r²SCAN predicts that Hf2Co3Cu4 (Fmmm) has a N(E_F) of 0.53 per eV per atom.

rev-vdW-DF2 predicts that cubic SiCF8 (No. 215) has a magnetic moment of 0.00 μB per atom.

LAK predicts that monoclinic Bi2SnAgTe4 (No. 10) has a DOS near E_F (about ±0.2 eV) of 0.599 states/eV per atom.

r²SCAN gives a chemically disordered alloy of Fe0.5Mn0.5Si (No. 198) an atomic volume of 11.4 A^3/atom.

HSE06 gives orthorhombic Sc2S2Te (No. 71) a calculated direct band gap of 2.127 eV.

r2SCAN+U predicts that triclinic MnAg7F12 (No. 2) has a Bader partial charge averaged over Ag sites of 0.86 e, a Bader partial charge averaged over Mn sites of 2.23 e and a Bader partial charge averaged over F sites of -0.69 e.

r2SCAN+rVV10 predicts that monoclinic C12H14BiBr5N2 (No. 14) has a principal component of the electric field gradient at the nitrogen site of -1.45 ×10²¹ V/m², a N quadrupolar asymmetry parameter η_Q of 0.07, a N quadrupolar coupling constant C_Q (absolute value) of 0.717 MHz, a highest nuclear quadrupole resonance frequency of nitrogen of 0.551 MHz, a principal component of the electric field gradient at the bismuth site of 26.8 ×10²¹ V/m² and a Bi quadrupolar asymmetry parameter η_Q of 0.23.

MACE-MPA-0 (machine-learned potential) predicts that tetragonal Al3CuAs2Se2 (No. 115) has a lowest zone-center optical phonon frequency (negative if imaginary) of 51.95 cm^-1.

r²SCAN predicts that tetragonal AlMgCa2 (No. 123) has a real part of the dielectric function at 633 nm of -0.56 and an ε″(633 nm) of 17.

r²SCAN predicts that an amorphous SiO2/HfO2 gate stack with 75% V–25% Mg oxide dipole layer (remark: a learned potential made the glass) has a threshold voltage shift of -0.154 V, an added thickness of 3.09 angstrom and a relative energy per cation (crystalline oxide = 0) of -0.192 eV.

r2SCAN+SOC gives a neutral Pd vacancy (V_{Pd}) (next to 10 Au and 2 Pd) in monoclinic Au7Pd3 (No. 12) (30-site supercell, μ_Au at the Au-rich limit) (remark: doubtful: it includes the strain energy of another functional's geometry) a defect formation energy of 0.63 eV.

r²SCAN gives tetragonal BiAg3Pd4 (No. 139) a volume-normalized absorption cross section of a small nanosphere in water (400–700 nm) of 21 μm²/μm³ and a volume-normalized absorption cross section of a small nanosphere in water (700–1350 nm) of 5.0 μm²/μm³.